DFT results

RbBeAs [P6_3/mmc] | PET-OMAD-S (machine-learned potential) | unit cell volume (6 atoms) 142.5 Å³ | volume per atom 23.75 Å³
HfMoSi [Pnma] | r²SCAN | unit cell volume (Z = 4) 197.4 Å³ | volume per atom 16.45 Å³
MnBiS2 [C2/m] | HISS (remark: doubtful) | unit cell volume (8 atoms) 181.1 Å³
Rb2Sn4Cl5Br5 [Cm] | PBE | unit cell volume (32 atoms) 1072 Å³ | volume per atom 33.51 Å³
KNaTa2O6 [R3] | BLYP | unit cell volume (hexagonal axes) 449.5 Å³ | number of formula units Z 3
KGaP2S7 [C2] | r²SCAN | unit cell volume 534.2 Å³ | number of formula units Z 2
PdCuSi2 [P4/mmm] | r²SCAN | unit cell volume (4 atoms) 53.43 Å³
Co2NbGa [F-43m] | r²SCAN | unit cell volume (16 atoms) 217.6 Å³
CuBiTe2 [P3m1] | SevenNet-l3i5 (machine-learned potential) | unit cell volume 132.3 Å³ | number of formula units Z 1 | volume per atom 33.08 Å³
FeP [I4/mmm] | LDA | unit cell volume (4 atoms) 47.85 Å³ | volume per atom 11.96 Å³
InScCu2O2Te2 [P4mm] | r²SCAN | unit cell volume (Z = 1) 142.3 Å³
Ga6AsP3Sb2 [P1] | PBEsol | unit cell volume (Z = 1) 276.6 Å³
YLa [P-6m2] | LDA | unit cell volume 62.58 Å³ | number of atoms in the cell 2
GeIrF6 [P-3] | PBEsol | unit cell volume 316.4 Å³ | number of atoms in the cell 24
CGe3Si [Imm2] | r2SCAN+rVV10 | unit cell volume (Z = 4) 348.7 Å³
NaPd3Tl5 [P6/mmm] | r²SCAN | unit cell volume 218.4 Å³ | number of atoms in the cell 9 | volume per atom 24.27 Å³
Al3GaPAs2Sb [P1] | PET-OMat-S (machine-learned potential) | unit cell volume 195.0 Å³ | number of formula units Z 1 | volume per atom 24.37 Å³
KAlTe2 [I4/mcm] | PBEsol | unit cell volume (Z = 4) 499.3 Å³
MgVF6 [P-1] | r2SCAN+U | unit cell volume 99.92 Å³ | number of atoms in the cell 8 | volume per atom 12.49 Å³
GaAl2P3 [P3m1] | GFN1-xTB (tight binding) | unit cell volume 130.7 Å³ | number of formula units Z 1 | volume per atom 21.78 Å³
CrZrTaC3 [Imm2] | r²SCAN | unit cell volume (Z = 2) 135.2 Å³
Be2AgGaSe4 [I-42m] | PBEsol | unit cell volume (Z = 2) 325.5 Å³
FeGa2Al6 [P-62m] | HSE12s (remark: doubtful: it relaxed to a cell whose proportions differ from the given one's by over 8%) | unit cell volume 145.1 Å³ | number of formula units Z 1 | volume per atom 16.12 Å³
MgRu [P2_1] | r²SCAN | unit cell volume 1278 Å³ | number of atoms in the cell 80
SnAsF [F-43m] | PBE | unit cell volume 241.8 Å³ | number of atoms in the cell 12 | volume per atom 20.15 Å³
Ca2Al3 [Fdd2] | r²SCAN | unit cell volume (Z = 8) 975.6 Å³
SrP3 [C2/m] | LDA | unit cell volume 330.4 Å³ | number of formula units Z 4
LiSbS [P21/m] | LDA | unit cell volume (6 atoms) 133.4 Å³ | volume per atom 22.23 Å³
Nb2Mo3 [I4/mmm] | HSE06 | unit cell volume (Z = 2) 162.5 Å³
NaKH2 [P4/mmm] | RPBE | unit cell volume 81.23 Å³ | number of formula units Z 1 | volume per atom 20.31 Å³
PN2Cl5 [P1] | PET-MAD-S 1.6+D3(BJ) (machine-learned potential) | unit cell volume (8 atoms) 210.0 Å³ | volume per atom 26.25 Å³
V2MoWO10 [P-4] | PET-OMat-S (machine-learned potential) | unit cell volume 208.1 Å³ | number of formula units Z 1